Calculations on BaAg<sub>2</sub> (#191) with r2SCAN+rVV10 yield a magnetic moment of 0.00 Bohr magnetons per atom.